Simulation summary

| Crystal | Space group | Case | Functional | Relative coherence contribution to the lattice thermal conductivity at 300 K (BTE, r2SCAN, one element's mass changed) [%] | Four-phonon contribution to the total scattering rate of heat-carrying phonons at 300 K with one element's mass modified (BTE, r2SCAN) [%] | Mean free path above which phonons carry half of the heat at 300 K (Boltzmann transport equation, r²SCAN, altered mass for one element) [nm] | κph,a (300 K, r2SCAN BTE, modified mass for one atomic species) [W/m·K] | r2SCAN lattice thermal conductivity κ_lat in the b direction at 300 K from the Boltzmann transport equation with one element's mass altered [W/m·K] | c-axis lattice thermal conductivity at 300 K from the Boltzmann transport equation in r2SCAN with the atomic mass of one element altered [W/m·K] |
|---|---|---|---|---|---|---|---|---|---|
| ordered PtSe0.2S0.8 | P42/m | temperature: 300, mass of: Pt, mass: 106.4 | Boltzmann equation in r²SCAN, with Pt's mass set to 106.4 | 0.50 | 7.7 | 210.0 | 53.87 | 53.87 | 49.00 |